Simulation summary

[r²SCAN+rVV10] Pd(BF₄)F (space group C2/c): calculated lowest direct bandgap = 1.19 eV